Calculated properties

With r²SCAN, we obtain for Mg₂Rh₄Pt₂B (No. 139) an average Mg Bader charge of 1.64 e, an average Rh Bader charge of -0.44 e, an average Pt Bader charge of -0.90 e and an average B Bader charge of 0.31 e.